Calculations on P63/mmc SrIn2P2(0001) on P21 HfZrO4(001) [ferroelectric hafnia (100)] with r2SCAN+rVV10 with HSE06 band edges yield a valence band discontinuity ΔEv (positive if higher in SrIn2P2) of 3.89 eV and a conduction band discontinuity ΔEc (positive if higher in SrIn2P2) of -0.82 eV.
With r2SCAN, we obtain for Li8SbS6 [R-3, No. 148] a ΔE to next VB (same spin) of 0.83 eV.
Calculations on the thallium gold bromide Tl2AuBr4 [P4/mmm, No. 123] with r2SCAN+rVV10 shifted to the HSE06 gap yield a refractive index n (λ → ∞) of 2.52, an optical permittivity ε_opt of 6.37, a refractive index n (λ = 589 nm) of 1.82, a long-wavelength Δn of 0.713, a double refraction for 589 nm light of 0.387 and a direct-transition absorption onset at α = 1 × 10⁴ cm⁻¹ of 1.41 eV.
With r2SCAN+rVV10, we obtain for Ag3ThBr2Cl6 [C2/m] a D(EF) with spin-orbit interaction of 0.55 per eV per atom.
Calculations on Al0.5Ga0.5As/In0.0625Al0.9375P on GaAs(001) with HSE06 + spin-orbit coupling yield a conduction band discontinuity ΔEc (positive if higher in In0.0625Al0.9375P) of -0.640 eV, a valence band discontinuity ΔEv (positive if higher in Al0.5Ga0.5As) of 0.603 eV, a calculated energy gap of Al0.5Ga0.5As of 1.956 eV and a calculated energy gap of In0.0625Al0.9375P of 1.919 eV.
Calculations on Ba2ScAsO6 [Fm-3m] with PBEsol yield a volume of 12.6 Å^3/atom.
Calculations on Al6P2AsSb3 [P3m1, No. 156] with PBEsol yield a lowest ω_opt(Γ) (< 0 if imaginary) of 35.46 cm⁻¹, a lattice thermal conductivity at room temperature, averaged over x, y and z of 17.00 W/(m·K), a κ_lat ⊥ c at room temperature of 20.73 W/(m·K) and an average κL at room temperature (isotopically pure) of 17.14 W/(m·K).
With HSE06, we obtain for a (010) slab of barium yttrium oxide Ba2Y2O5 [C2/m, No. 12] (Ba2Y2O5 termination above Ba2Y2O5, from the bulk band edges) a CBM depth below vacuum of 0.04 eV.
Calculations on the Dy-Zn-Ga compound DyZnGa [P63/mmc, No. 194] with r2SCAN yield a G-modulus of 63.9 GPa, an E of 152 GPa, a ν of 0.19, a theoretical density of 8.29 g/cc, a bulk modulus B of 79.5 GPa and an A^U of 0.43.
With the study of adsorption in HSE06+D4 (starting from r2SCAN's structures), we obtain for a (001) slab of zinc indium oxide Zn3In2O6 [P21/m, No. 11] (slab: large) a ΔE_ads(CO) at the HSE06-D4 level of -0.22 eV.
Calculations on SrCu2S2 [I41/amd] with HSE06 yield a calculated Eg^dir of 3.07 eV and a calculated SOC-corrected band gap of 3.06 eV.
Calculations on MnInTiS3 [Cmcm] with r2SCAN yield a single-crystal elastic constant C11 of 80.9 GPa, a single-crystal elastic constant C12 of 17.0 GPa, a single-crystal elastic constant C13 of 5.9 GPa, a single-crystal elastic constant C22 of 52.6 GPa, a single-crystal elastic constant C23 of 15.9 GPa and a single-crystal elastic constant C33 of 140 GPa.
With r2SCAN, we obtain for TbWN3 [P21/m] a formation energy per atom of -1.21 eV/atom.
With optPBE-vdW, we obtain for gold at the palladium position (AuPd) in Pd-Ni compound PdNi7 [Fm-3m, No. 225] (sublattice concentration 1/4) (remark: doubtful: the average over energy may be far from the value at the Fermi level itself, and can even change the other way) a spin polarization around the Fermi energy of -61.22 %.
Calculations on LaCN2Cl [P21/m, No. 11] with r2SCAN yield a me* (9° from [100]) of 1.6 m0, an effective electron mass at 9° to the ab-plane normal of 3.0 m0 and an effective electron mass in the b direction of 9.3 m0.
Calculations on the strontium calcium gold nitride SrCaAuN [Cmcm, No. 63] with r2SCAN yield a volume of 21.7 Å^3/atom.
Calculations on Cs2ZrB2O6 [R-3m, No. 166] with r2SCAN+rVV10 yield a theoretical density of 4.66 g/cc, a signed distance to the hull of all other phases (positive above) of -9 meV per atom and a cohesion energy of 6.20 eV/atom.
With r2SCAN, we obtain for the lithium lanthanum yttrium selenide Li2LaYSe4 [P2/m, No. 10] a formation energy per atom of -1.96 eV/atom.
With r2SCAN, we obtain for Zn2Cd2KAs2P [R-3m, No. 166] an energy separation between the two highest valence bands of 0.00 eV.
With r2SCAN, we obtain for the Sr-Ni-Ga compound SrNiGa2 [Cmcm, No. 63] a R(450 nm) of 39 %, a R(550 nm) of 41 %, a R(633 nm) of 53 % and a R(650 nm) of 55 %.
With r2SCAN shifted to the HSE06 gap, we obtain for CuYOS [P21, No. 4] a direct-transition absorption onset at α = 1 × 10⁴ cm⁻¹ of 3.41 eV, a calculated offset of the absorption onset above the band gap of 0.42 eV, a direct-transition absorption onset at α = 10 × 10⁴ cm⁻¹ of 3.87 eV, a 589 nm absorption coefficient due to k-conserving transitions of 0.00 per μm and an ideal PCE at 0.5 μm absorber thickness (direct transitions only) of 1.5 %.
Calculations on C12H24N2S2 [P-1, No. 2] (at 3 GPa) with HSE06+D3(BJ) (remark: doubtful: the cell isn't fully relaxed) yield a calculated band gap Eg of 2.85 eV.
With r2SCAN, we obtain for SrHgSn [P63mc] an unscreened intraband plasma energy of 1.50 eV, a minimum unscreened plasma energy over polarizations of 1.16 eV, a lowest plasmon excitation energy of 10.51 eV, a localized surface plasmon resonance quality factor −ε1/ε2 at 633 nm of 0.08, an opaque-surface solar absorptance α_sol of 42 % and a T_vis of a 10 nm film of 15 %.
With r2SCAN shifted to the HSE06 gap + spin-orbit coupling, we obtain for Cd4Al6PoO12 [I-43m] a refractive index n (λ → ∞) of 1.86, an optical permittivity ε_opt of 3.45, a refractive index n (λ = 589 nm) of 1.93, an Abbe number Vd of 13, a direct-transition absorption onset at α = 1 × 10⁴ cm⁻¹ of 2.95 eV and a calculated offset of the absorption onset above the band gap of 0.01 eV.
Calculations on K2Ti2O5 (potassium dititanate) [C2/m, No. 12] with r2SCAN yield a theoretical density of 3.01 g/cc, a signed distance to the hull of all other phases (positive above) of 0 meV per atom and a cohesion energy of 5.72 eV/atom.
Calculations on the barium hafnium molybdenum oxide Ba2HfMoO6 [I4/mmm, No. 139] with HSE06 yield a max abs(m) in Mo atomic spheres of 1.05 Bohr magnetons.
Calculations on a half-Heusler IrHfSb(110) slab (IrHfSb termination above IrHfSb) with r2SCAN yield an outward displacement of the outermost Hf atoms relative to the slab centre of -0.11 angstrom, an outward displacement of the outermost Ir atoms relative to the slab centre of -0.18 angstrom and an outward displacement of the outermost Sb atoms relative to the slab centre of 0.21 angstrom.
Calculations on the aluminum titanium nitride AlTiN2 [P4/mmm, No. 123] with r2SCAN yield a theoretical density of 4.74 g/cc, a signed distance to the hull of all other phases (positive above) of 267 meV per atom, a cohesion energy of 5.98 eV/atom and a DOS at EF of 0.25 per eV per atom.
Calculations on the Y-Mn-Co compound Y3MnCo8 [R3m, No. 160] with r2SCAN yield a μ_0M_s of 0.94 T and a P(EF) of -56 %.
Calculations on a sulfur monovacancy (VS) in Ca2P2S6 [P21/c, No. 14] (Wyckoff site 4e at 0.27, 0.69, 0.95, growth conditions giving the lowest defect formation energy) with r2SCAN with HSE06 band edges (remark: further charges may be stable) yield a defect formation enthalpy with the Fermi energy at midgap of 0.82 eV.
Calculations on gold at the platinum position (AuPt) in Mn-Pt-Sn compound MnPt2Sn4 [R-3m, No. 166] (sublattice concentration 1/8) with r2SCAN yield a mean density of states in a window of roughly ±0.4 eV centred on EF of 0.341 states/eV per atom, a spin polarization around the Fermi energy of 2.14 %, a total magnetization of the cell of 15.73 Bohr magnetons and a largest single-site spin moment (m_max) of 4.077 Bohr magnetons.
Calculations on a neutral oxygen monovacancy (v_O) in bismuth vanadium oxide Bi12VO20 [I23, No. 197] (24f site at (0.01, 0.37, 0.25), O-rich conditions) with r2SCAN+U yield a ΔEf without atomic relaxation of 3.66 eV and a net moment change of 0.0 Bohr magnetons.